Q: What does DFT-r2SCAN give for SrHfS3 (strontium hafnium sulfide) (space group No. 12)?
A: The distance to the next valence band is 0.28 eV.